Calculated properties

EuSc₂O₄I [P4/mmm, No. 123] by PBEsol => volume of the conventional unit cell 127.8 Å³, number of atoms in the cell 8
ScAl3N4 [P-43m] by PET-MAD-S 1.6 (machine-learned potential) => cell volume 91.27 Å³, number of atoms in the cell 8, volume per atom 11.41 Å³
Y₃Bi₅O₄ [C2, No. 5] by HSEsol => conventional cell volume (24 atoms) 567.3 Å³
AgCd₂GaTe₄ [Pmn2₁, No. 31] by PBEsol => unit cell volume 511.2 Å³, number of atoms in the cell 16
Cs₂LiCl₃ [Cmcm, No. 63] by PBE => unit cell volume 791.0 Å³, number of formula units Z 4
CuHg2TeO6 [C2/m] by r²SCAN+U => volume of the conventional unit cell 247.6 Å³, number of formula units Z 2
kappa-Co₃AlC by rev-vdW-DF2 => unit-cell volume 50.77 Å³, number of atoms in the cell 5
RbKNaReO4 [I-4] by SCAN+rVV10 => unit-cell volume 278.0 Å³, number of atoms in the cell 16
Zr₂V₃Fe [R3̄m, No. 166] by PBE => cell volume (hexagonal axes, Z = 3) 286.4 Å³
MgLa₂MoO₆ [R3̄, No. 148] by r2SCAN => conventional cell volume (hexagonal axes, Z = 3) 376.1 Å³
Li₅BiS₄ [R3m, No. 160] by r²SCAN+rVV10 => cell volume V (hexagonal axes) 1106 Å³, number of atoms in the cell 60, volume per atom 18.43 Å³
Li5TaSe5 [C2/m] by LAK => unit cell volume 485.5 Å³, number of formula units Z 2
NiAuTe₄ [P2/m, No. 10] by r2SCAN => volume of the unit cell (6 atoms) 157.6 Å³
VMoSe3Te [P3m1] by vdW-DF2 => volume of the unit cell 149.0 Å³, number of formula units Z 1
ZnMnTe₂ [Pmmm, No. 47] by SevenNet-l3i5 (machine-learned potential) => unit cell volume 94.95 Å³, number of atoms in the cell 4
AsOF [P2₁, No. 4] by PET-OMat-S+D3(BJ) (machine-learned potential) => volume of the conventional unit cell 102.0 Å³, number of formula units Z 2
HgZn4Si5As10 [I-4] by r²SCANh => unit cell volume 1747 Å³, number of formula units Z 4
orthorhombic silicon phosphide [Cmc2₁, No. 36] by r²SCAN+rVV10 => unit cell volume 997.4 Å³, number of atoms in the cell 48, volume per atom 20.78 Å³
Al₃InN₂PAs [Pmm2, No. 25] by MACE-MPA-0 (machine-learned potential) (remark: doubtful: it relaxed to a cell whose proportions differ from the given one's by over 8%) => conventional cell volume 131.6 Å³, number of formula units Z 1
Zn₂O [P2₁, No. 4] by r2SCAN => cell volume V (Z = 16) 622.6 Å³
Mg₄SSe₃ [Pmm2, No. 25] by HSE06 => unit cell volume 203.2 Å³, number of formula units Z 1, volume per atom 25.40 Å³
MgMo₂O₄ [Pnma, No. 62] by r²SCAN+U => volume of the unit cell 306.3 Å³, number of atoms in the cell 28
Mg₄Mn₅Te₃O₁₈ [C2/c, No. 15] by r²SCAN+U => volume of the conventional unit cell 1428 Å³, number of atoms in the cell 120
zinc oxide [R3m, No. 160] by r2SCAN => cell volume V (hexagonal axes, 24 atoms) 283.2 Å³
MgGeSb2O8 [C2/m] by r²SCAN+rVV10 => volume of the unit cell (24 atoms) 292.0 Å³, volume per atom 12.17 Å³
ZnBe₂O₃ [Cmc2₁, No. 36] by r²SCAN+rVV10 => conventional cell volume (24 atoms) 195.4 Å³
PbPtS₂Se₂ [Imm2, No. 44] by PBEsol => unit cell volume 600.2 Å³, number of formula units Z 4
RbMnF4 [Pbam] by r²SCAN+U => unit cell volume 186.4 Å³, number of atoms in the cell 12
Zn4Be3Se3Te4 [R3m] by r2SCAN => unit cell volume (hexagonal axes) 987.3 Å³, number of formula units Z 3, volume per atom 23.51 Å³
Ni₆InSn [P4/mmm, No. 123] by PBE => cell volume (Z = 1) 104.1 Å³
Y5In3 [I4/mcm] by r2SCAN => cell volume V 914.6 Å³, number of formula units Z 4
NaVN₂ [Cmce, No. 64] by r2SCAN => volume of the unit cell (Z = 8) 465.0 Å³